Simulation summary

According to DFT (r2SCAN), ThCr2Si2-type ScCo₂Si₂ has a bulk modulus of 172 GPa.
According to DFT (r2SCAN), Dy₂SnS₅ (Pbam) has a bulk modulus of 86 GPa.
At the r2SCAN+rVV10 level, Ac2MgAgSbAs2 (R3m) shows a bulk modulus of 62 GPa.
At the DFT (PBEsol) level, LiMgZnPS (P3m1) shows a bulk modulus of 68 GPa.
At the r2SCAN+rVV10 level, HfCl₂ (P6₃/mmc) shows a bulk modulus of 43 GPa.
At the DFT (r2SCAN) level, LaB₂C₂ (I4/mcm) shows a bulk modulus of 169 GPa.
At the DFT (PBEsol) level, Pb₇Sn₃ (C2/m) shows a bulk modulus of 50 GPa.
At the DFT (r2SCAN) level, VW₃Mo₄ (Pmmm) shows a bulk modulus of 281 GPa.